Simulation summary

PBEsol, harmonic, at constant volume predicts that InTi [P4/mmm] has a harmonic lattice specific heat at 298 K computed with the PBEsol functional of 47.2 J/(mol K).
PBEsol, harmonic, at constant volume predicts that Zr5HfN4 [C2/m] has a harmonic lattice specific heat at 298 K computed with the PBEsol functional of 204 J/(mol K).